Computed values

Q: What does r²SCAN give for BiGaHfO5 (C2/c)?
A: The volume of the conventional unit cell is 434.6 Å³ and the number of formula units Z is 4.

Q: What does PBE+U give for Ca3Mn4O12Sm (Pm)?
A: The volume of the conventional unit cell is 222.6 Å³ and the number of atoms in the cell is 20.